Computed values

r²SCAN gives ErIr3B2 (P6/mmm) a spectral reflectance R(λ) at 450 nm of 46 %, a spectral reflectance R(λ) at 550 nm of 58 %, a spectral reflectance R(λ) at 633 nm of 53 % and a spectral reflectance R(λ) at 650 nm of 52 %.
r²SCAN predicts that tetragonal Rh2TaIn (P4/mmm) has a spectral reflectance R(λ) at 450 nm of 49 %, a spectral reflectance R(λ) at 550 nm of 57 %, a spectral reflectance R(λ) at 633 nm of 57 % and a spectral reflectance R(λ) at 650 nm of 58 %.
r²SCAN gives rhombohedral Y3Ag2Al7 (R-3m) a spectral reflectance R(λ) at 450 nm of 59 %, a spectral reflectance R(λ) at 550 nm of 58 %, a spectral reflectance R(λ) at 633 nm of 59 % and a spectral reflectance R(λ) at 650 nm of 59 %.
r2SCAN+rVV10 gives Ba2SrSb2 (P4/mbm) a spectral reflectance R(λ) at 450 nm of 39 %, a spectral reflectance R(λ) at 550 nm of 36 %, a spectral reflectance R(λ) at 633 nm of 34 % and a spectral reflectance R(λ) at 650 nm of 32 %.